Simulation summary

When ZrTaPd10 [C2/m] is calculated with PET-OMat-S (machine-learned potential), the volume of the conventional unit cell is 378.5 Å³, the number of formula units Z is 2 and the volume per atom is 15.77 Å³.
We ran r²SCAN+U on Fe3O4 [I212121] and found that its volume of the conventional unit cell is 605.4 Å³ and its number of formula units Z is 8.
We ran PET-MAD-S 1.6+D3(BJ) (machine-learned potential) on SnHfSi2O8 [No. 47] and found that its volume of the conventional unit cell is 119.1 Å³, its number of atoms in the cell is 12 and its volume per atom is 9.925 Å³.
We ran r2SCAN on ordered Cd0.5Zn0.5Se0.5Te0.5 [No. 160] and found that its volume of the conventional unit cell (hexagonal axes) is 341.9 Å³ and its number of atoms in the cell is 12.
We ran r2SCAN on AlPdHf [No. 62] and found that its volume of the conventional unit cell (12 atoms) is 208.1 Å³.
When Rb3Tb2DyO6 [C2/m] is calculated with r2SCAN, the volume of the conventional unit cell (Z = 2) is 413.0 Å³.
When ordered Sc0.25In0.25Ga0.5N [No. 123] is calculated with SCAN+rVV10, the volume of the conventional unit cell is 86.54 Å³ and the number of atoms in the cell is 8.
We ran HSE06+D3 on Mg3Tl4F10 [No. 139] and found that its volume of the conventional unit cell is 496.1 Å³ and its number of formula units Z is 2.
When CdZnSe2 [P3m1] is calculated with PBEsol+D3, the volume of the conventional unit cell is 301.1 Å³ and the number of formula units Z is 3.
When Ba3GeN [No. 221] is calculated with optB88-vdW, the volume of the conventional unit cell is 164.9 Å³ and the number of formula units Z is 1.
When NbTiHf2N4 [No. 65] is calculated with PBEsol, the volume of the conventional unit cell is 170.6 Å³ and the number of atoms in the cell is 16.
We ran optB86b-vdW on potassium nonahydridorhenate (K2ReH9) [No. 189] and found that its volume of the conventional unit cell (Z = 3) is 422.6 Å³.